* BaRh2SnP [I4mm]: r2SCAN zz component of the Ba electric-field-gradient tensor in its principal axis system -8.45 ×10²¹ V/m², η of the EFG at Ba 0.00, absolute value of the nuclear quadrupole coupling constant of barium 48.2 MHz, highest zero-field quadrupole resonance frequency of the Ba nuclei 24.1 MHz, zz component of the Rh electric-field-gradient tensor in its principal axis system 3.16 ×10²¹ V/m², η of the EFG at Rh 0.42
* Na2AgSb [Cmcm]: r2SCAN formation energy per atom -0.45 eV per atom
* InSb: r2SCAN+rVV10 VB1–VB2 splitting 0.00 eV
* η-Mo3Co3N: r2SCAN saturation magnetic polarisation J_s 0.84 T, spin polarisation at the Fermi level -50 %
* ordered Au2In0.5Al0.5 [C2/m]: r2SCAN lightness (L*) 85, CIE a* 3, yellowness (b*) 4, chroma (C*_ab) 5
* Pt3AuCd4 [P4/mmm]: r2SCAN formation energy per atom -0.33 eV per atom
* Hf3Ta4NbC8 [Cm], P substituting for C (site 2 of 8), 1 in 24: r2SCAN unit cell dimension a 5.573 Å, unit-cell parameter b 3.216 Å, unit-cell edge length c 21.14 Å, average nearest-neighbor distance at the 6-coordinate dopant site 2.450 Å, relative change in volume per atom 1.817 %
* Sc2HfIr3 [P4/mmm], (110) slab, 6.6 Å film: vdW-DF-cx E_vac − E_F 3.89 eV
* U2N2Te [P-3m1]: MACE-MPA-0 (machine-learned potential) bulk modulus 116 GPa
* BaHOBr [P63mc]: LAK calculated direct gap E_g,dir 5.001 eV
* cubic SrTiO3 [Pm-3m]: r2SCAN average electronic dielectric constant 5.64; vs expt.: electronic permittivity 6.1 (from refractive index squared)
* NiRh4Zn2Ge [P4/mmm]: r2SCAN bare Drude plasma energy 4.08 eV, lowest unscreened intraband plasma energy over electric-field directions 3.98 eV, lowest bulk plasmon energy 19.32 eV, −ε_1/ε_2 at 633 nm 0.01, solar absorptance of an opaque sample 41 %, T_lum (film thickness 10 nm) 19 %